[r²SCAN] orthorhombic Ta₃S₂ (Aem2): vibrational free energy at 50 K = 40 meV atom⁻¹, vibrational free energy at 100 K = 37 meV atom⁻¹, vibrational free energy at 200 K = 22 meV atom⁻¹, vibrational free energy at 298 K = -3 meV atom⁻¹, vibrational free energy at 600 K = -122 meV atom⁻¹, vibrational free energy at 1000 K = -337 meV atom⁻¹
[HSEsol] monoclinic Ba₂Ti₆O₁₃ (C2/m), rubidium on the barium site (Rb_{Ba}), 1 in 4: N(E) within ~0.4 eV of EF = 0.106 states/eV per atom
[r2SCAN+rVV10] Cu(HSeO3)2·2H2O (P21/c): first-neighbor distance r(H–O) = 0.98 Å, first-neighbor distance r(Se–O) = 1.69 Å, first-neighbor distance r(Cu–O) = 1.93 Å
[PBEsol] KLiCd3O4 (Cm) (remark: doubtful): εs = 12.6
[HSE06 with spin–orbit coupling] MgInGaF6 (P312), electrons: thermoelectric power (TEP) at 600 K with doping of 1e+18 per cubic centimetre = -670 μV/K, thermoelectric power (TEP) at 600 K with doping of 1e+19 per cubic centimetre = -472 μV/K, thermoelectric power (TEP) at 600 K with doping of 1e+20 per cubic centimetre = -278 μV/K, thermoelectric power (TEP) at 600 K with doping of 1e+21 per cubic centimetre = -109 μV/K
[r²SCAN] tetragonal Hf₄GaSi (P4/mcc): distance between nearest gallium atoms = 2.60 Å, distance between nearest silicon atoms = 2.60 Å, first-neighbor distance r(Hf–Si) = 2.80 Å
[r²SCAN] Zr3MoAl8 (R3m): mean Bader atomic volume of zirconium = 16.5 Å^3, mean Bader atomic volume of molybdenum = 21.9 Å^3, mean Bader atomic volume of aluminum = 16.3 Å^3
[HSE06] Cs3ScF6 (P21/c): theoretical Eg = 8.49 eV